DFT results

orthorhombic Ga$_5$RhTi$_6$ in Immm by r²SCAN => E$_f$ -0.57 eV/atom
Li2ZnGeO4 in Pc by r2SCAN shifted to the HSE06 gap => index of refraction at 589 nm for light polarized perpendicular to the ab-plane 1.73, refractive index at 589 nm for light polarized along b 1.74, refractive index n$_a$ at 589 nm 1.75
orthorhombic In$_2$BaSe$_4$ in Fddd, N-on-Se substitution, 32h site at (0.0, 0.09, 0.25), under the most favorable growth conditions for the defect by r2SCAN+rVV10 with HSE06 band edges => formation energy with the Fermi level at midgap 2.78 eV
Nd2Ti4O11 in C2/c by r²SCAN => K$_0$ 153 GPa
cubic ZnCu$_4$Er in F-43m by PET-OMat-S (machine-learned potential) => K$_0$ 102 GPa
C12H18BaN8O10 in C2, holes by HSE06 + SOC => Seebeck coefficient (1e+18 cm⁻³ doping, 600 K) 744 μV/K, Seebeck coefficient (1e+19 cm⁻³ doping, 600 K) 546 μV/K, Seebeck coefficient (1e+20 cm⁻³ doping, 600 K) 346 μV/K, Seebeck coefficient (1e+21 cm⁻³ doping, 600 K) 135 μV/K
monoclinic Bi$_2$SrBaO$_2$Te$_3$ in Cm by GGA-PBEsol => average electron effective mass 0.41 mₑ
Fm-3m LaS(100) on Fm-3m HfN(100) by r2SCAN+rVV10 => ideal work of separation (W$_{sep}$) 1.00 J/m2, minimum atom–atom distance between film and substrate 2.76 angstrom, work function of the film minus that of the substrate -0.0815 eV
Ba2Zn2SiN4 in C2/c by r²SCAN => magnetization M 0.00 μB per atom
hexagonal Co$_6$SrO$_{11}$ in P6$_3$/mmc, evaluated at temperature T = 600 K by r2SCAN+U => lattice heat conductivity 6.0 W m⁻¹ K⁻¹, κ$_{lat}$ without phonon-isotope scattering 6.1 W m⁻¹ K⁻¹, lattice thermal conductivity κ$_L$ for 100 nm grains 4.7 W m⁻¹ K⁻¹, phononic thermal diffusivity 1.5 mm²/s, volumetric specific heat at constant volume 3.92 MJ/(m³ K), anharmonic linewidth/frequency (heat-capacity-weighted, %) 2.0
tetragonal Al$_2$PdMn in P4/mmm by optB86b-vdW+SOC => computed bandgap 0.00 eV
cubic In$_7$Pt$_3$ in Im-3m by isotropic Eliashberg theory in r2SCAN => isotropic Eliashberg T$_c$ (r2SCAN) 0.0 K
CaLaAl3O7 in P21 by r²SCAN => E$_{hull}$ 10 meV per atom, atomisation energy per atom 6.49 eV/atom, mass per unit volume 3.93 g cm⁻³
monoclinic Au$_6$HfY in P2$_1$/m, (001) surface by r²SCAN => electron work function 4.07 eV
hexagonal MoTe$_2$ in P-62c by r2SCAN+D4 => sliding barrier ΔE$_{slide}$ 0.25 meV Å⁻², interlayer sliding barrier (at the harder gap if there are two) 0.25 meV Å⁻²
monoclinic ordered Cs$_{1.5}$Rb$_{0.5}$CuP in Pm by HSE06 => computed bandgap 1.45 eV
monoclinic ordered Mg$_{0.5}$Zn$_{0.25}$Cd$_{0.25}$Te in Pm, +2.4% equibiaxial strain in (001) by r²SCAN => frequency of the lowest Γ-point optical mode (negative values denote imaginary frequencies) 37.23 1/cm, one-third of the trace of the high-frequency dielectric tensor 6.159, orientationally averaged refractive index in the long-wavelength limit 2.482
cubic diamond (C), Al–vacancy complex (Al$_{\mathrm{C}}$–V$_{\mathrm{C}}$) by r²SCAN (remark: Al_C–v_C(-3) may not be converged) => pairing energy (positive if bound) for Al$_{\mathrm{C}}^{-}$ + V$_{\mathrm{C}}^{2-}$ → (Al$_{\mathrm{C}}$–V$_{\mathrm{C}}$)$^{3-}$ 7.04 eV
K2PtC2 in P-3m1, electrons by r2SCAN + SOC (remark: The undoped crystal's own electrons and holes change the coefficient by 10 μV/K or more up to 10¹⁸ per cm³ at 600 K and up to 10¹⁹ at 900 K, and the second set's often at heavier doping and lower temperature too. Those values hang on the gap, and on giving electrons and holes the same relaxation time. r2SCAN usually makes a gap too narrow. HSE06 gives these bands a gap of 1.32 eV) => maximum PF/τ at 300 K 11 ×10¹⁰ W/(m K² s), maximum PF/τ at 600 K 31 ×10¹⁰ W/(m K² s), maximum PF/τ at 900 K 52 ×10¹⁰ W/(m K² s)
FeSi in Pm-3m, +2% biaxial strain in the (110) plane, other dimensions held by GGA-PBEsol => ΔE vs. the undeformed cell 14.28 meV per atom, avg. in-plane stress (+ = tension) 10.53 GPa
CaPb in P4/mmm by r²SCAN => reflectance dip wavelength 470 nm, R$_{min}$ at the reflectivity dip 33 %
rhombohedral AgCa$_2$N in R3m by r²SCAN => main component V$_{zz}$ of the EFG tensor at Ag 9.85 ×10²¹ V/m², silver electric field gradient (EFG) asymmetry parameter 0.00, main component V$_{zz}$ of the EFG tensor at N 1.87 ×10²¹ V/m², nitrogen electric field gradient (EFG) asymmetry parameter 0.00, absolute value of eQV_zz/h at the nitrogen nucleus 0.924 MHz, N NQR frequency ν$_{NQR}$ (highest line) 0.693 MHz
RhAu2Zn6 in C2/m by r²SCAN => average Bader volume per Rh atom 17.9 Å³, average Bader volume per Au atom 19.7 Å³, average Bader volume per Zn atom 12.2 Å³
trigonal CuYS$_2$ in P3m1 by r²SCAN => computed bandgap 1.58 eV